PET-OMAD-S (machine-learned potential) gives NaBiSe2 (R-3m) a lowest zone-centre optic mode frequency (negative when imaginary) of 78.04 1/cm, an average linear thermal expansion coefficient at 300 K of 25.06 ppm/K, a mean Gruneisen parameter ⟨γ⟩ (300 K) of 1.769, an isobaric heat capacity at 300 K of 101.24 J/(mol K) and an entropy S at T = 298.15 K of 175.40 J/(mol K).
GGA-PBEsol gives In2PSb (R3m) a lowest zone-centre optic mode frequency (negative when imaginary) of 39.42 1/cm, an average linear thermal expansion coefficient at 300 K of 5.600 ppm/K, a mean Gruneisen parameter ⟨γ⟩ (300 K) of 0.658, an isobaric heat capacity at 300 K of 94.68 J/(mol K) and an entropy S at T = 298.15 K of 154.48 J/(mol K).
PET-OMAD-S (machine-learned potential) predicts that ilmenite-type ZnSiO3 (R-3) has a lowest zone-centre optic mode frequency (negative when imaginary) of 141.2 1/cm, an average linear thermal expansion coefficient at 300 K of 8.189 ppm/K, an α_⊥c(300 K) of 5.449 ppm/K, a linear thermal expansivity along c at 300 K of 13.67 ppm/K, a mean Gruneisen parameter ⟨γ⟩ (300 K) of 1.548 and an isobaric heat capacity at 300 K of 85.50 J/(mol K). When ZnSiO3 (monoclinic, C2/c) is measured, the heat capacity is 84.8 J/(mol K) (298 K).
GGA-PBEsol predicts that TiSnS4 (I-4) has a lowest zone-centre optic mode frequency (negative when imaginary) of 72.94 1/cm, an average linear thermal expansion coefficient at 300 K of 19.68 ppm/K, a mean Gruneisen parameter ⟨γ⟩ (300 K) of 0.531, an isobaric heat capacity at 300 K of 135.06 J/(mol K) and an entropy S at T = 298.15 K of 201.36 J/(mol K).